DFT results

When Sr4SnRuO8 in P4/mmm, No. 123 is calculated with PBEsol+DMFT at 600 K, paramagnetic, the DMFT mass enhancement is 3.05, the electronic specific heat coefficient γ per formula unit from dynamical mean-field theory is 29.2 mJ/(mol K²), the largest single-axis instantaneous local moment from dynamical mean-field theory is 1.91 Bohr magnetons, the largest long-lived local moment of the paramagnet along a single axis from dynamical mean-field theory is 1.35 Bohr magnetons and the charge gap of the paramagnetic DMFT solution is 0.0 eV.